Computed values

crystal & symmetry & case & functional & γ [mJ/(mol K²)] \\
\hline
Fe3B & Pnma & +2% biaxial strain in the (010) plane & PBEsol+DMFT & 54.52 \\
La3Ru2Ge3 & C2/m, No. 12 & - & PBEsol+DMFT & 11.832 \\
(110)-oriented Ir8Cu surface & I4/mmm, No. 139 & film 5.7 angstroms in thickness & PBEsol+DMFT & 20.070 \\
CoNi7B4 & Amm2, No. 38 & under uniaxial strain of +1% in the [001] direction & PBEsol+DMFT & 28.06 \\
HfTiVSe6 & Cm, No. 8 & +3% strain along [010], no Poisson relaxation & PBEsol+DMFT & 47.016 \\
Ta6FeC3S6 & C2/m & - & PBEsol+DMFT & 18.08 \\
TiO & P-62m & -0.8% biaxial strain in the (10-10) plane & PBEsol+DMFT & 0.530 \\
Zn2Ni12CuAg & Cmmm, No. 65 & -0.75% (001) biaxial strain & PBEsol+DMFT & 176.5 \\